Calculated properties

compound & symmetry & case & theory & remark & result \\
\hline
As2SO6 & No. 18 & aluminum-for-arsenic substitution, at the chemical potential limit most favorable to the defect & r2SCAN+rVV10 with HSE06 band edges & further charges may be stable & formation energy with Fermi level at valence band top (charge 0) 2.42 eV; formation energy with Fermi level at valence band top (charge -1) 6.14 eV; formation energy with Fermi level at valence band top (charge -2) 10.58 eV \\
Cu2ZnI4 & I-42m & +2% uniaxial strain along [100] & GFN1-xTB (tight binding) & - & energy relative to the unstrained cell 0.777 meV/atom; uniaxial stress, positive in tension 0.383 GPa \\